First-principles data

formula; symmetry; case; functional; remark; result
cubic CrAg3S4; P-43m; using the CrAg3Se4 cell parameters; PBEsol+DMFT; -; electronic heat capacity coefficient γ 53.760 mJ/(mol K²)
trigonal Sr2CaO3; P-3m1; -; PET-OMAD-S (machine-learned potential); -; "lowest optical phonon at the zone centre (negative if imaginary) 95.32 cm⁻¹; mean linear thermal expansion coefficient at 300 K 14.52 10⁻⁶/K; thermal expansion coefficient across the c axis at 300 K 11.63 10⁻⁶/K; thermal expansion coefficient along the c axis at 300 K 20.29 10⁻⁶/K; mean Grüneisen parameter at 300 K 1.760; heat capacity at constant pressure at 300 K 136.32 J/(mol K)"
trigonal CaFeTeO6; P312; -; r2SCAN+U; Force constants that were fitted to randomly displaced supercells do give a clearly imaginary mode, which these waves may have missed; "vibrational entropy (50 K) 9.0 J/(mol K); vibrational entropy (100 K) 36.9 J/(mol K); vibrational entropy (200 K) 102.6 J/(mol K); vibrational entropy (298 K) 162.0 J/(mol K); vibrational entropy (600 K) 294.3 J/(mol K); vibrational entropy (1000 K) 403.2 J/(mol K)"
tetragonal IrPt2Pd; P4/mmm; using the CoPt2Pd cell parameters; PBEsol+DMFT; -; electronic heat capacity coefficient γ 16.548 mJ/(mol K²)
monoclinic CoPdTe4; C2/m; -; r2SCAN+rVV10; -; "energy above hull 10 meV/atom; cohesive energy 3.50 eV/atom; states at Fermi level 0.31 per eV per atom; unenhanced Sommerfeld coefficient 4.32 mJ/(mol K²); density 7.94 g/cm³; formation energy with spin-orbit coupling -0.260 eV/atom"
rhombohedral Mg2FeRuO6; R3; -; r2SCAN+U; -; "vibrational entropy (50 K) 4 J/(mol K); vibrational entropy (100 K) 24 J/(mol K); vibrational entropy (200 K) 91 J/(mol K); vibrational entropy (298 K) 156 J/(mol K); vibrational entropy (600 K) 303 J/(mol K); vibrational entropy (1000 K) 424 J/(mol K)"
tetragonal Nb4CoNi; P4/mcc; -; r2SCAN meta-GGA; -; "energy above hull 0.0 meV/atom; cohesive energy 5.98 eV/atom; states at Fermi level 1.03 per eV per atom; unenhanced Sommerfeld coefficient 14.64 mJ/(mol K²); density 8.73 g/cm³"
cubic Lu2Rh2O7; Fd-3m; -; r2SCAN meta-GGA; -; "energy above hull 0.0 meV/atom; cohesive energy 5.87 eV/atom; states at Fermi level 0.25 per eV per atom; unenhanced Sommerfeld coefficient 6.5 mJ/(mol K²); density 8.83 g/cm³"
tetragonal Mg3AgZn2; P4/mmm; -; r2SCAN meta-GGA; -; "energy above hull 45 meV/atom; cohesive energy 1.94 eV/atom; states at Fermi level 0.27 per eV per atom; unenhanced Sommerfeld coefficient 3.78 mJ/(mol K²); density 4.90 g/cm³"
cubic Ti6In2ON; Fm-3m; -; PBEsol+DMFT; -; electronic heat capacity coefficient γ 60.72 mJ/(mol K²)
epsilon-Fe5Al8; -; -; r2SCAN meta-GGA; -; "isochoric heat capacity (50 K) 43 J/(mol K); isochoric heat capacity (100 K) 136 J/(mol K); isochoric heat capacity (200 K) 244 J/(mol K); isochoric heat capacity (298 K) 283 J/(mol K); isochoric heat capacity (600 K) 313 J/(mol K); isochoric heat capacity (1000 K) 320 J/(mol K)"
rhombohedral PtCoNi2Si8; R-3m; pressure: 6 GPa; PBEsol+DMFT; -; electronic heat capacity coefficient γ 4.81 mJ/(mol K²)
Cu6AuZn; P-6m2; -; r2SCAN meta-GGA; -; "energy above hull 21 meV/atom; cohesive energy 3.57 eV/atom; states at Fermi level 0.29 per eV per atom; unenhanced Sommerfeld coefficient 5.52 mJ/(mol K²); density 10.66 g/cm³; formation energy with spin-orbit coupling -0.048 eV/atom"
tetragonal TiZnIn2; P4/mmm; -; PBEsol+DMFT; -; electronic heat capacity coefficient γ 3.676 mJ/(mol K²)
Mg4GaGe3; Pmm2; -; r2SCAN meta-GGA; -; "energy above hull 122 meV/atom; cohesive energy 2.81 eV/atom; states at Fermi level 0.29 per eV per atom; unenhanced Sommerfeld coefficient 5.44 mJ/(mol K²); density 4.05 g/cm³"
orthorhombic PaS2I; Pmmn; -; r2SCAN+rVV10; -; "vibrational entropy (50 K) 23.6 J/(mol K); vibrational entropy (100 K) 56.8 J/(mol K); vibrational entropy (200 K) 109.2 J/(mol K); vibrational entropy (298 K) 145.2 J/(mol K); vibrational entropy (600 K) 212.4 J/(mol K); vibrational entropy (1000 K) 262.8 J/(mol K)"
Ca2TaN3; Cmc21; -; r2SCAN meta-GGA; -; "isochoric heat capacity (50 K) 17.4 J/(mol K); isochoric heat capacity (100 K) 48.6 J/(mol K); isochoric heat capacity (200 K) 92.4 J/(mol K); isochoric heat capacity (298 K) 114.6 J/(mol K); isochoric heat capacity (600 K) 138.6 J/(mol K); isochoric heat capacity (1000 K) 145.2 J/(mol K)"
monoclinic Sc3Hf2Co2; C2/m; -; r2SCAN meta-GGA; -; "energy above hull 105 meV/atom; cohesive energy 5.03 eV/atom; states at Fermi level 0.79 per eV per atom; unenhanced Sommerfeld coefficient 13.02 mJ/(mol K²); density 7.53 g/cm³; formation energy with spin-orbit coupling -0.134 eV/atom"
trigonal SrNiCuSi; P-3m1; -; r2SCAN meta-GGA; -; "energy above hull 10 meV/atom; cohesive energy 4.16 eV/atom; states at Fermi level 0.38 per eV per atom; unenhanced Sommerfeld coefficient 3.56 mJ/(mol K²); density 5.24 g/cm³"
Sc2MgCrC; P4/mmm; -; r2SCAN meta-GGA; -; "energy above hull 91 meV/atom; cohesive energy 4.44 eV/atom; states at Fermi level 0.30 per eV per atom; unenhanced Sommerfeld coefficient 3.55 mJ/(mol K²); density 3.45 g/cm³"
trigonal Mn2Co3Si; P-3m1; -; r2SCAN, harmonic, at constant volume; -; harmonic heat capacity at 298 K by r2SCAN 131.4 J/(mol K)
PdAl2 with Zn on 3 of 7 Pd sites; -; -; r2SCAN meta-GGA; -; "volume change on forming from the elements 10.6 %; heat of formation -0.393 eV/atom; energy above competing phases -0.0059 eV/atom"
tetragonal Ni5InTe; P4/mmm; -; r2SCAN meta-GGA; -; "energy above hull 113 meV/atom; cohesive energy 4.01 eV/atom; states at Fermi level 0.59 per eV per atom; unenhanced Sommerfeld coefficient 9.73 mJ/(mol K²); density 9.10 g/cm³; formation energy with spin-orbit coupling -0.021 eV/atom"
Ca3Ag2In9; Immm; -; r2SCAN meta-GGA; -; "energy above hull 18 meV/atom; cohesive energy 2.79 eV/atom; states at Fermi level 0.23 per eV per atom; unenhanced Sommerfeld coefficient 7.6 mJ/(mol K²); density 6.51 g/cm³"